Simulation summary

compound	space group	system	method	remark	result
B<sub>2</sub>AsP	P-4m2	Si<sub>B</sub> defect	r2SCAN with HSE06 band edges	further charges may be stable	(+/0) thermodynamic transition level above the valence band edge 1.73 eV; (+/0) thermodynamic transition level below the conduction band edge 0.08 eV
Co<sub>8</sub>Fe<sub>2</sub>Nb	C2/m	+3.6% shear strain between [010] and [100]	HSE06	-	N(E) within ~0.4 eV of E<sub>F</sub> 0.375 states/eV per atom; spin polarization near E<sub>F</sub> -34.17 %; largest on-site spin moment 3.188 μ_B
Mo<sub>4</sub>Ta	I4/mmm	-	PBEsol	doubtful: it relaxed to a cell whose proportions differ from the given one's by over 8%	N(E) within ~0.4 eV of E<sub>F</sub> 0.504 states/eV per atom
Ag2BeGeS4	I-4	Fe substituting for Ge (Fe_Ge)	HSE06	-	(0/−) thermodynamic transition level above the valence band edge 0.49 eV; (0/−) thermodynamic transition level below the conduction band edge 2.17 eV; (−/2−) thermodynamic transition level above the valence band edge 2.09 eV; (−/2−) thermodynamic transition level below the conduction band edge 0.57 eV